{"compound": "monoclinic Br1 C1 Th1", "space_group": "C2/m", "method": "r²SCAN+rVV10", "cell volume V (Z = 4) [Å³]": 281.0}
{"compound": "tetragonal Pd6 Ti1 Tl1", "space_group": "P4/mmm", "method": "r2SCAN meta-GGA", "cell volume V (Z = 1) [Å³]": 125.4}
{"compound": "orthorhombic Au1 Cu1 Ni1 O4", "space_group": "Imma", "method": "r²SCAN+U", "cell volume V (28 atoms) [Å³]": 314.4}
{"compound": "trigonal Mo2 Se7 Te1 W2", "space_group": "P3m1", "method": "PBE+D3(BJ)", "cell volume V [Å³]": 243.6, "number of atoms in the cell": 12}
{"compound": "NbN", "space_group": "Fm-3m", "method": "r²SCAN+rVV10", "cell volume V (Z = 4) [Å³]": 85.36}
{"compound": "rhombohedral Cs1 Rh1 Se2", "space_group": "R3̄m", "method": "r2SCAN meta-GGA", "cell volume V (hexagonal axes) [Å³]": 307.5, "number of formula units Z": 3, "volume per atom [Å³]": 25.62}
{"compound": "monoclinic Hg1 Li1 S2 Tl1", "space_group": "C2/m", "method": "r²SCAN+rVV10", "cell volume V [Å³]": 474.4, "number of atoms in the cell": 20}
{"compound": "tetragonal Ti1 Zn3 Zr2", "space_group": "P4/mmm", "method": "r²SCAN+rVV10", "cell volume V [Å³]": 102.7, "number of formula units Z": 1, "volume per atom [Å³]": 17.11}
{"compound": "tetragonal Ge1 N4 Si1 Sr2", "space_group": "I4̄", "method": "MACE-MPA-0+D3(BJ) (machine-learned potential)", "cell volume V [Å³]": 216.0, "number of formula units Z": 2}
{"compound": "rhombohedral Hf3 W2", "space_group": "R3̄m", "method": "PET-OMAD-S (machine-learned potential)", "cell volume V (hexagonal axes) [Å³]": 282.2, "number of atoms in the cell": 15}
{"compound": "tetragonal Al4 Fe7 Ga1", "space_group": "P4/mmm", "method": "r2SCAN meta-GGA", "cell volume V (12 atoms) [Å³]": 148.9}
{"compound": "tetragonal Cu2 Lu1 O4", "space_group": "I4₁/a", "method": "r2SCAN meta-GGA", "cell volume V [Å³]": 295.7, "number of formula units Z": 4}